DFT results

When SrMn2GaAsO3 in I4mm is calculated with r²SCAN, the computed band gap is 0.10 eV.
When Sb vacancy in Bi3SbO7 in P-1 (site 1b at 0 0 0.5, in the growth that favours it most) is calculated with r²SCAN with HSE06 band edges, the formation energy with Fermi level at valence band top (charge +3) is 4.05 eV, the formation energy with Fermi level at valence band top (charge +2) is 4.74 eV, the formation energy with Fermi level at valence band top (charge -1) is 7.29 eV and the formation energy with Fermi level at valence band top (charge -5) is 11.82 eV.
When substitutional nitrogen on the selenium site in La₁₀Se₁₉ in P4₂/n, tetragonal (site 8g at 0.07 0.61 0.75) is calculated with r²SCAN+rVV10 with HSE06 band edges (remark: further charges may be stable), the transition level above valence band (+1/-1) is 0.06 eV and the transition level below conduction band (+1/-1) is 0.99 eV.
We ran r²SCAN on Al₂AuMgLa in Imm2, orthorhombic and found that its quadrupole coupling size (Mg) is 4.55 MHz and its highest NQR line (Mg) is 1.24 MHz.
When BaPt4Si4 in I4/m is calculated with r²SCAN, the nearest neighbours (Pt–Si) is 2.40 Å and the nearest neighbours (Ba–Pt) is 3.28 Å.
We ran MACE-MPA-0 (machine-learned potential) on Au substituting for Ge in NbGe2 in P3212 (1 in 18) and found that its substitution energy is 1.08 eV.
When amorphous Si0.7Ge0.3O2 on 4H-SiC is calculated with r²SCAN with hybrid band edges (remark: a learned potential made the glass; this method failed a lab check: barrier for electrons), the electron barrier is 1.946 eV.
When a-Hf₀.₈Sc₀.₂O₁.₉ deposited on single-layer WSe₂ is calculated with dielectric-dependent PBE0 (remark: a learned potential made the glass; this method failed its lab check), the computed insulator gap is 6.232 eV.
When a LaRh (010)/Cu (111) stack, coincidence cell 4 is calculated with r²SCAN+rVV10, the work of separation is 2.22 J/m², the shortest distance across is 2.66 Å and the contact potential is -2.11 eV.
When a neutral vacancy on the magnesium sublattice in Al₅Mg₁₂Ba₂ in R3̄m, rhombohedral (site 18h at 0.16 0.84 0.18, Mg-rich) is calculated with r²SCAN, the formation energy is 0.93 eV.
When Mn₂NbTa in P4/mmm, tetragonal is calculated with r²SCAN, the permittivity at 633 nm (ε1) is 21 and the permittivity at 633 nm (ε2) is 40.
When AuRh₅Sc₂B₂ in P4/mbm, tetragonal is calculated with r²SCAN, the colour CIELAB (L*) is 80, the colour CIELAB (a*) is -1, the colour CIELAB (b*) is 6 and the colour CIELAB (C*) is 6.
When MnCuKTe₃ in P2₁/m, monoclinic is calculated with r²SCAN+rVV10, the resistivity times mean free path along worst axis is 174 ×10⁻¹⁶ Ω m² and the spin polarisation of current is 47 %.
When PtPd₂Mg₃Sc₃ in P6̄2m, hexagonal is calculated with r²SCAN (remark: metallic, and in good metals electrons carry most of the heat), the bulk over shear modulus is 3.92, the longitudinal sound speed is 4.53 km/s, the transverse sound speed is 1.98 km/s, the mean sound speed is 2.23 km/s, the Debye temperature is 248 K and the minimum lattice thermal conductivity is 0.66 W/(m K).
When antisite titanium on the lead sublattice in Ti₃Pb₂O₈ in C2/m, monoclinic is calculated with r²SCAN+rVV10 with HSE06 band edges, the unpaired electrons (charge +2) is 0.00 and the unpaired electrons (charge +1) is 1.
When LaNiIrAs2 in P4/nmm is calculated with r²SCAN, the states at Fermi level with spin-orbit coupling is 0.27 per eV per atom.
We ran HSE on cobalt gallate in P4₁22, tetragonal and found that its sizes of the largest moments within atomic spheres (Co) is 2.61 μB.
When PbSnPo2 in R-3m is calculated with MS2 (remark: doubtful: it includes the strain energy of another functional's geometry), the formation energy is -0.17 eV/atom.
When CdAu₅Si in P4/mmm, tetragonal (start: r²SCAN) is calculated with G0W0 from r²SCAN, the lifetime of electrons at 2 eV by G0W0 is 13.6 fs, the inelastic mean free path of electrons at 2 eV by G0W0 is 15.7 nm, the lifetime of holes at 2 eV by G0W0 is 15.3 fs, the inelastic mean free path of holes at 2 eV by G0W0 is 13.6 nm and the inelastic mean free path of electrons at 5 eV by G0W0 is 2.9 nm.
When sulfur monoxide in P2₁2₁2₁, orthorhombic is calculated with r²SCAN+rVV10, the computed band gap is 1.15 eV.
We ran r²SCAN+rVV10 on C8H4FNO2 in P21/c and found that its mean Bader charge (C) is 0.44 e, its mean Bader charge (H) is 0.23 e, its mean Bader charge (O) is -1.18 e, its mean Bader charge (N) is -1.35 e and its mean Bader charge (F) is -0.68 e.
When Cu2GaGe in Cmcm is calculated with r²SCAN, the density is 7.18 g/cm³, the energy above competing phases is 64 meV/atom, the cohesive energy is 3.65 eV/atom and the states at Fermi level is 0.22 per eV per atom.
We ran r²SCAN+rVV10 with HSE06 band edges on Ni₃Se₂ (011̄2) deposited on SrTa₄O₁₁ (101̄2) (remark: this method failed a lab check: a barrier's change between two metals on one substrate) and found that its electron barrier is 2.03 eV and its hole barrier is 2.88 eV.
We ran HSE on EuLiTeH in P4/nmm and found that its net magnetic moment is 1.75 μB/atom.